Simulation summary

| Compound | Space group | Functional | Remark | Total magnetic moment [μB/formula unit] |
|---|---|---|---|---|
| tetragonal molybdenum cobalt silicide MoCo₃Si₂ | P4/mmm | r²SCAN | another spin order may be lower | 2.33 |
| rhombohedral intermetallic Ni₁₂Be₇ | R3̄ | r²SCAN | - | 2.41 |